Q: What does r²SCAN give for CoNiPt (Imm2)?
A: The volume of the unit cell (Z = 2) is 74.40 Å³.

Task: estimate the r²SCAN result for LaMgRh4 (F-43m).
Answer: volume of the unit cell (Z = 4) 421.7 Å³